Formula, Symmetry, Case, Theory, Result
Fe2Pt7, "Fmmm, #69", -, r2SCAN, density of states N(E) averaged over approximately EF ± 0.2 eV 0.556 states/eV per atom; degree of spin polarisation around EF -18.82 %; isotropic shear modulus μ (Hill approximation) 85.91 GPa; VRH Young's modulus 230.8 GPa; largest on-site spin moment 3.535 μB; Hill-averaged Poisson ratio 0.343
AlN (aluminum nitride), -, N-site vacancy paired with a Zr-on-Al substitution, HSE06, (3+/2+) thermodynamic transition level above the valence band edge 0.54 eV; (3+/2+) thermodynamic transition level below the conduction band edge 5.06 eV; (2+/+) thermodynamic transition level above the valence band edge 2.69 eV; (2+/+) thermodynamic transition level below the conduction band edge 2.91 eV; (+/0) thermodynamic transition level above the valence band edge 3.29 eV; (+/0) thermodynamic transition level below the conduction band edge 2.31 eV
Ta5Rh4Pd, P4/mmm, -, r2SCAN, principal component of the electric field gradient at the palladium site -4.69 ×10²¹ V/m²; EFG asymmetry parameter η at the Pd site 0.00; Pd quadrupolar coupling constant CQ (absolute value) 74.8 MHz; highest Pd NQR frequency 22.4 MHz
Ca2Au3Al4Ge2, "Cmmm, #65", -, r2SCAN, N(EF) including spin-orbit coupling 0.29 per eV per atom